ordered Cd0.5Zn0.5O [P3m1], Cu_Zn center, 1 in every 9 substituted by DFT (PBEsol) → total magnetic moment per cell 1.074 μB, maximum local spin moment 0.560 μB
ordered W0.5Mo0.5Te2 [Pmma], neutral Te_Mo center, 24-site supercell by rev-vdW-DF2 (remark: doubtful) → total magnetic moment per cell 0.223 μB, maximum local spin moment 0.129 μB
Si7Ge6Sn [Cm], neutral H_i center, 42-site supercell by HSE06 hybrid DFT (remark: doubtful) → total magnetic moment per cell 1 μB
GaAlO3, Zn_Ga center in a sheet, 1 in every 7 substituted by r2SCAN+rVV10 → total magnetic moment per cell 1 μB, maximum local spin moment 0.126 μB
ScGaAl2O6 [R3], neutral V_Al center (site 1 of 2), 40-site supercell by DFT (PBEsol) → total magnetic moment per cell 2.999 μB, maximum local spin moment 0.308 μB
ordered Li2S0.5Se0.5 [R-3m], As_S center, 14.3% As-doped by PBE+D3 → total magnetic moment per cell 1 μB, maximum local spin moment 0.746 μB
ilmenite-type CoTiO3, Hf_Ti center, 1 in every 8 substituted by DFT (PBE) → total magnetic moment per cell 24 μB, maximum local spin moment 2.458 μB
InGa3Al2N6 [P3m1], C_N center (site 3 of 6), 1 in every 18 substituted by DFT (PBEsol) (remark: doubtful: the moment doesn't fit the electron count, so bands are partly filled on this k-mesh) → total magnetic moment per cell 0.750 μB, maximum local spin moment 0.125 μB